Simulation summary

[r2SCAN] hexagonal AlTaB₄ (P6/mmm, no. 191), neutral V_Al: M_tot(with vacancy) − M_tot(pristine) = 0.00 Bohr magnetons
[r2SCAN] triclinic Cu₈Ba₈O₁₉ (P1, no. 1), neutral V_O: M_tot(with vacancy) − M_tot(pristine) = -0.46 Bohr magnetons
[r2SCAN] Mg2Al2Ti5O15 (C2/m), neutral O vacancy (remark: unsure): M_tot(with vacancy) − M_tot(pristine) = 0.00 Bohr magnetons
[r2SCAN] monoclinic MgNa₂GeO₄ (Pc, no. 7), neutral V_O: M_tot(with vacancy) − M_tot(pristine) = 0.00 Bohr magnetons